TaCl4 (C2/m)
functional: r2SCAN+rVV10
m_e* at 16° from the ab-plane normal: 1.7 mₑ
electron effective mass along the b axis: 2.2 mₑ
electron effective mass at 16° from the a axis: 6.5 mₑ

Ba3WN4 (Pmn21)
functional: r²SCAN
m_e*[001]: 0.72 mₑ
electron mass parallel to the a-axis: 0.97 mₑ
electron effective mass along the b axis: 1.4 mₑ

CsH2PO3Se (Cm)
functional: r²SCAN
electron effective mass at 18° from [10−1]: 0.35 mₑ
electron effective mass along the b axis: 0.54 mₑ
electron effective mass at 16° from [101]: 0.56 mₑ

C24H16Au2N8Pt (P-1)
functional: r2SCAN+rVV10
electron effective mass at 11° from [10−1]: 0.83 mₑ
m_e* at 19° from the (010) plane normal: 2.1 mₑ
electron effective mass at 22° from [111]: 21 mₑ

MgZrN2 (Pnma)
functional: r²SCAN
electron effective mass along the b axis: 0.35 mₑ
electron mass parallel to the a-axis: 0.80 mₑ
m_e*[001]: 1.4 mₑ

K2Li2NpTe4 (C2/m)
functional: r2SCAN+rVV10
electron effective mass along the b axis: 2.6 mₑ
electron effective mass at 6° from the normal to the bc plane: 8.7 mₑ
effective mass m_n* for electrons 6° away from the c axis: 26 mₑ

RbNa2SbBr6 (R3)
functional: r2SCAN+rVV10
in-plane electron effective mass m*_ab: 5.0 mₑ
m_e*[001]: 12 mₑ

K2TbErSe4 (P2/m)
functional: r2SCAN+rVV10
electron effective mass along the b axis: 0.46 mₑ
electron effective mass at 3° from the a axis: 0.48 mₑ
m_e* at 3° from the ab-plane normal: 0.73 mₑ

SrLa2Sc2O7 (I4/mmm)
functional: r²SCAN
in-plane electron effective mass m*_ab: 0.89 mₑ
m_e*[001]: 2.4 mₑ

C14H10N4O6 (P21/c)
functional: r2SCAN+rVV10
m_e* at 18° from the ab-plane normal: 1.1 mₑ
electron effective mass at 18° from the a axis: 4.0 mₑ

C2H12FN6O3P (Cm)
functional: r2SCAN+rVV10
electron effective mass along the b axis: 0.97 mₑ
electron effective mass at 3° from the a axis: 0.98 mₑ
m_e* at 3° from the ab-plane normal: 1.2 mₑ

AcAlV2O8 (P-3m1)
functional: r²SCAN
in-plane electron effective mass m*_ab: 4.6 mₑ
m_e*[001]: 9.5 mₑ